Computed values

Nb2Se3S (P-3m1) by r2SCAN+rVV10 → net magnetic moment 0.00 μB per formula unit
Ni₈Ge₂B₃ (No. 59) by r2SCAN+rVV10 → net magnetic moment 0.00 μB per formula unit
L12 CrPt₃ (No. 221) by HISS → net magnetic moment 2.61 μB per formula unit
YRhGe₂ (No. 62) by r2SCAN → net magnetic moment 0.00 μB per formula unit
CaPd₇ (No. 225) by r2SCAN → net magnetic moment 0.00 μB per formula unit
Hf5Rh3 (P63/mcm) by r2SCAN → net magnetic moment 0.00 μB per formula unit
RbK₂CeCl₆ (No. 14) by r2SCAN+U → net magnetic moment 1.0 μB per formula unit
LiRuCl₆ (No. 12) by r2SCAN+rVV10 → net magnetic moment 0.00 μB per formula unit
orthorhombic BiCrO₃ by r2SCAN+rVV10 → net magnetic moment 0.00 μB per formula unit
luzonite (Cu₃AsS₄) by r2SCAN+rVV10 → net magnetic moment 0.00 μB per formula unit
Ca₂Pd₃Bi₄ (No. 139) by PBEsol → net magnetic moment 0.00 μB per formula unit
Cs₃BiO₃ (No. 198) by HSEsol → net magnetic moment 0.00 μB per formula unit
NaDyTi₂O₆ (No. 31) by r2SCAN+U (remark: 4f moments left out) → net magnetic moment 0.00 μB per formula unit
Heusler Co₂TiGa by vdW-DF3-opt2 → net magnetic moment 1.0 μB per formula unit
Ca2MgV2O7 (Cmc21) by PBE+U → net magnetic moment 0.00 μB per formula unit
RbPuO₃Cl (No. 11) by r2SCAN+U → net magnetic moment 2.00 μB per formula unit
LuHf2ZrN5 (Cmcm) by r2SCAN → net magnetic moment 0.00 μB per formula unit
Li₂CrO₃ (No. 12) by r2SCAN → net magnetic moment 0.00 μB per formula unit
V₃Te₄Se₂ (No. 156) by HSE06+D3(BJ) (remark: other calculations of this phase find no net moment) → net magnetic moment 3.04 μB per formula unit
KCoF₃ (No. 123) by LDA → net magnetic moment 0.00 μB per formula unit
Cu₃TaTe₃Se (No. 160) by r2SCAN → net magnetic moment 0.00 μB per formula unit
Cu₄Si₅O₁₂ (No. 114) by r2SCAN → net magnetic moment 0.00 μB per formula unit
InTaF₆ (No. 148) by r2SCAN → net magnetic moment 0.00 μB per formula unit
Ti₂Te₃ (No. 60) by r2SCAN+rVV10 → net magnetic moment 2.0 μB per formula unit